Calculated properties

With HSE06 hybrid DFT, we obtain for 3R-molybdenum disulfide a complexity factor of the holes in HSE06 of 1, a density-of-states mass of the holes in HSE06 of 0.61 mₑ, a hole mass in HSE06, in the lightest direction of 0.54 mₑ, a hole mass in HSE06, in the heaviest direction of 0.83 mₑ, a least vertical distance from the holes' band to the next, near its edge, in HSE06 of 2.46 eV and an assured complexity factor of the holes in HSE06 of 1.
Calculations on tetragonal ZnBaRaN₂ in #123 (carriers: both) with HSE06 hybrid DFT yield a complexity factor of the holes in HSE06 of 1.7, an assured complexity factor of the holes in HSE06 of 1.7, a least vertical distance from the holes' band to the next, near its edge, in HSE06 of 0.47 eV, a contrast between the electrons' and the holes' directions in HSE06 of 28.9 and a mean mass of the heavier carrier in HSE06 of 0.77 mₑ.